We ran r2SCAN shifted to the HSE06 gap+SOC on Br6PbRbSb (P312) and found that its optical absorption edge at 1 μm⁻¹ (direct transitions only) is 3.13 eV, its theoretical blueshift of the absorption onset from the bandgap is 0.08 eV, its optical absorption edge at 10 μm⁻¹ (direct transitions only) is 3.41 eV, its α_dir(589 nm) is 0.00 per μm and its ideal solar conversion efficiency of a 0.5 micron thick PV cell without phonon-assisted absorption is 3.4 %. When BaH2O14P4Si (P-1) is calculated with r2SCAN shifted to the HSE06 gap, the optical absorption edge at 1 μm⁻¹ (direct transitions only) is 8.61 eV, the theoretical blueshift of the absorption onset from the bandgap is 0.74 eV, the optical absorption edge at 10 μm⁻¹ (direct transitions only) is 9.14 eV, the α_dir(589 nm) is 0.00 per μm and the ideal solar conversion efficiency of a 0.5 micron thick PV cell without phonon-assisted absorption is 0.0 %. When Na7O2BrCl2 (I4/mmm) is calculated with r2SCAN shifted to the HSE06 gap, the optical absorption edge at 1 μm⁻¹ (direct transitions only) is 3.49 eV, the theoretical blueshift of the absorption onset from the bandgap is 0.04 eV, the optical absorption edge at 10 μm⁻¹ (direct transitions only) is 5.66 eV, the α_dir(589 nm) is 0.00 per μm and the ideal solar conversion efficiency of a 0.5 micron thick PV cell without phonon-assisted absorption is 1.2 %. We ran r2SCAN+rVV10 shifted to the HSE06 gap on CaAu2F12 (C2) and found that its optical absorption edge at 1 μm⁻¹ (direct transitions only) is 4.25 eV, its theoretical blueshift of the absorption onset from the bandgap is 0.11 eV, its optical absorption edge at 10 μm⁻¹ (direct transitions only) is 4.60 eV, its α_dir(589 nm) is 0.00 per μm and its ideal solar conversion efficiency of a 0.5 micron thick PV cell without phonon-assisted absorption is 0.0 %. When AsK3Mg2O6 (C2/m) is calculated with r2SCAN shifted to the HSE06 gap, the optical absorption edge at 1 μm⁻¹ (direct transitions only) is 5.15 eV, the theoretical blueshift of the absorption onset from the bandgap is 0.28 eV, the optical absorption edge at 10 μm⁻¹ (direct transitions only) is 5.69 eV, the α_dir(589 nm) is 0.00 per μm and the ideal solar conversion efficiency of a 0.5 micron thick PV cell without phonon-assisted absorption is 0.0 %. We ran r2SCAN+U shifted to the HSE06 gap on CoF5Y (C2/c) and found that its optical absorption edge at 1 μm⁻¹ (direct transitions only) is 6.59 eV, its theoretical blueshift of the absorption onset from the bandgap is 1.45 eV, its optical absorption edge at 10 μm⁻¹ (direct transitions only) is 7.29 eV, its α_dir(589 nm) is 0.00 per μm and its ideal solar conversion efficiency of a 0.5 micron thick PV cell without phonon-assisted absorption is 0.0 %. We ran r2SCAN+rVV10 shifted to the HSE06 gap on C16H18Se2 (P-1) and found that its optical absorption edge at 1 μm⁻¹ (direct transitions only) is 3.76 eV, its theoretical blueshift of the absorption onset from the bandgap is 0.09 eV, its optical absorption edge at 10 μm⁻¹ (direct transitions only) is 4.58 eV, its α_dir(589 nm) is 0.00 per μm and its ideal solar conversion efficiency of a 0.5 micron thick PV cell without phonon-assisted absorption is 0.4 %. When C16H24O6 (P-1) is calculated with r2SCAN+rVV10 shifted to the HSE06 gap, the optical absorption edge at 1 μm⁻¹ (direct transitions only) is 4.57 eV, the theoretical blueshift of the absorption onset from the bandgap is 0.26 eV, the optical absorption edge at 10 μm⁻¹ (direct transitions only) is 4.58 eV, the α_dir(589 nm) is 0.00 per μm and the ideal solar conversion efficiency of a 0.5 micron thick PV cell without phonon-assisted absorption is 0.0 %.